First-principles data

Calculations on Zn₂Au₄Hf (space group R3̄m, #166) with r2SCAN yield a volume of the conventional unit cell (hexagonal axes, 21 atoms) of 371.3 Å³ and a volume per atom of 17.68 Å³.
With r2SCAN, we obtain for Cu₃Zr (space group Pmmn, #59) a volume of the conventional unit cell of 113.5 Å³ and a number of formula units Z of 2.
With MACE-MPA-0 (machine-learned potential), we obtain for InAlO3 (space group Cm) a volume of the conventional unit cell of 235.9 Å³, a number of formula units Z of 4 and a volume per atom of 11.79 Å³.
With PBE, we obtain for Cu₃PS₄ (space group Pmn2₁, #31) a volume of the conventional unit cell (Z = 2) of 281.8 Å³.
Calculations on B₄COCl₆ (space group R3m, #160) with HSE06+D3 yield a volume of the conventional unit cell (hexagonal axes, 36 atoms) of 779.8 Å³.
With MACE-MPA-0 (machine-learned potential), we obtain for SnAu₂Ag (space group Pmm2, #25) a volume of the conventional unit cell of 157.1 Å³, a number of formula units Z of 2 and a volume per atom of 19.64 Å³.
Calculations on FeBaSi₂O₆ (space group I4/mmm, #139) with r2SCAN yield a volume of the conventional unit cell of 567.2 Å³ and a number of atoms in the cell of 40.
Calculations on Ti4B2N (space group Pmn21) with r2SCAN yield a volume of the conventional unit cell (28 atoms) of 317.2 Å³.
Calculations on Sn₂Ge₃S₂Te₃ (space group Cm, #8) with r2SCAN yield a volume of the conventional unit cell of 547.1 Å³, a number of formula units Z of 2 and a volume per atom of 27.35 Å³.
Calculations on AlTi₃N (space group Pm3̄m, #221) with MACE-MPA-0 (machine-learned potential) yield a volume of the conventional unit cell of 70.33 Å³, a number of atoms in the cell of 5 and a volume per atom of 14.06 Å³.
Calculations on Al₂AuTi (space group P4/mmm, #123) with HSE06 yield a volume of the conventional unit cell (4 atoms) of 62.81 Å³.
Calculations on MgCaLi₂I₆ (space group R3, #146) with r2SCAN yield a volume of the conventional unit cell (hexagonal axes) of 1020 Å³, a number of formula units Z of 3 and a volume per atom of 34.00 Å³.
With r2SCAN, we obtain for WSi (space group P4/nmm, #129) a volume of the conventional unit cell of 55.96 Å³ and a number of atoms in the cell of 4.
With r2SCAN, we obtain for UZr2TaN4 (space group R3m) a volume of the conventional unit cell (hexagonal axes, 24 atoms) of 293.5 Å³.
With r2SCAN, we obtain for PdLi₂ (space group P6/mmm, #191) a volume of the conventional unit cell of 41.46 Å³ and a number of atoms in the cell of 3.
With r2SCAN+rVV10, we obtain for TiZnN₂ (space group Pna2₁, #33) a volume of the conventional unit cell (Z = 4) of 190.0 Å³.
Calculations on IrSb₃ (space group Im3̄, #204) with r2SCAN-L yield a volume of the conventional unit cell of 820.2 Å³, a number of formula units Z of 8 and a volume per atom of 25.63 Å³.
With PBEsol, we obtain for Cu₃Mg₂As (space group R3̄m, #166) a volume of the conventional unit cell (hexagonal axes, 18 atoms) of 263.9 Å³.
With PET-OMat-S (machine-learned potential), we obtain for Fe3Co2Ni (space group P2/m) a volume of the conventional unit cell of 68.68 Å³ and a number of atoms in the cell of 6.
Calculations on ZnCu₂GeTe₂S₂ (space group Fmm2, #42) with r2SCAN yield a volume of the conventional unit cell (Z = 4) of 724.5 Å³ and a volume per atom of 22.64 Å³.
Calculations on K₂GeH₆ (space group Fm3̄m, #225) with r2SCAN yield a volume of the conventional unit cell of 484.6 Å³ and a number of atoms in the cell of 36.
With MACE-MPA-0+D3(BJ) (machine-learned potential), we obtain for SnHfO₄ (space group P2₁/c, #14) a volume of the conventional unit cell of 149.8 Å³ and a number of formula units Z of 2.
Calculations on FeNi₃ (space group I4/mmm, #139) with EAM (force field) yield a volume of the conventional unit cell (8 atoms) of 83.97 Å³.
Calculations on Sc₂BaS₂Se₂ (space group Cccm, #66) with PBEsol yield a volume of the conventional unit cell of 808.8 Å³ and a number of atoms in the cell of 28.